Computed values

According to DFT (r2SCAN), GaAlSr$_{3}$As$_{4}$ in No. 5 has a m$_{h}$* (harmonic average over directions) of 0.295 m₀ and an energy of mixing ΔE$_{mix}$ (reference states: Sr$_{3}$Ga$_{2}$As$_{4}$ and Sr$_{3}$Al$_{2}$As$_{4}$, both in space group C2/c) of 0.591 meV atom⁻¹.

According to DFT (r2SCAN), Pt$_{3}$Ge$_{2}$Si$_{2}$ in No. 12 has a plasma energy ħω_p of 4.74 eV, a Fermi velocity v$_{F}$ (rms) of 7.66 ×10⁵ m/s, a ρ·λ of 17.3 ×10⁻¹⁶ Ω m², a smallest principal plasma frequency of 3.48 eV, a largest intraband plasma frequency of 6.11 eV and a ρλ product along the best axis of 10.6 ×10⁻¹⁶ Ω m².

At the HSE06+D3 level, SnBr3 in C2/m (remark: without LO-TO splitting) shows a highest optical phonon frequency at Γ of 269 cm^-1.

According to DFT (r2SCAN), HfAg$_{2}$F$_{7}$ in No. 15 has an Ag-site μ$_{spin}$ magnitude (incl. SOC) of 0.31 μB and a net spin moment with SOC of 0.98 μB per formula unit.

According to hybrid DFT (HSE06), AlBNP in P3m1 has a theoretical largest energy gap near the Fermi level of 2.120 eV and a theoretical highest occupied to lowest unoccupied eigenvalue gap of 2.120 eV.

According to r2SCAN+U, Ni$_{3}$Se$_{4}$O$_{10}$Cl$_{2}$ in No. 12 has a net spin moment of 0.11 μB per atom.

At the hybrid DFT (HSE06) level, ordered Sr$_{0.5}$Ca$_{0.5}$Ga in No. 38 shows a theoretical E$_{g}$ of 0.00 eV.

At the r2SCAN+rVV10 level, W2N3I3 in Pm shows a volume per atom of 23.7 Å^3/atom.

According to hybrid DFT (HSE06), InCd$_{2}$KSe$_{4}$ in No. 121 ((001) in-plane biaxial strain of +3%) (remark: doubtful: it relaxed to a cell whose proportions differ from the given one's by over 8%; without LO-TO splitting) has a highest optical phonon frequency at Γ of 215 cm^-1.

At the r2SCAN with HSE06 band edges level, a hydrogen interstitial defect (H$_{i}$) in Mg$_{8}$B$_{5}$N$_{10}$I in No. 74 (in the growth regime where the defect forms most readily) shows a charge-state +1 formation energy (E$_{F}$ at the VB maximum) of -0.90 eV, a charge-state 0 formation energy (E$_{F}$ at the VB maximum) of 2.87 eV and a charge-state -1 formation energy (E$_{F}$ at the VB maximum) of 4.75 eV.

At the PBEsol, with HSE06's band energies level, Al$_{2}$Mg$_{2}$Se$_{3}$S$_{2}$ in No. 164 shows an acoustic-phonon share of the inverse hole mobility 1/μ$_{h}$ (nearest 5%) of 5 %, a hole momentum relaxation time of 10 fs, a hole mobility parallel to the c axis of a uniaxial crystal of 0.0 cm²/(V s), a mobility of holes along the most favourable axis, computed using full matrix elements of 37 cm²/(V s), a magnitude of the Seebeck coefficient at a hole concentration of 10¹⁸ cm⁻³ in that model of 420 μV/K and a m*$_{DOS}$,h (HSE06 bands) of 1.07 m₀.

At the DFT (r2SCAN) level, Ca$_{5}$Si$_{2}$As$_{6}$ in No. 55 shows an elastic stiffness C11 of 87.9 GPa, an elastic stiffness C12 of 45.1 GPa, an elastic stiffness C13 of 21.7 GPa, an elastic stiffness C22 of 80.6 GPa, an elastic stiffness C23 of 25.8 GPa and an elastic stiffness C33 of 119 GPa.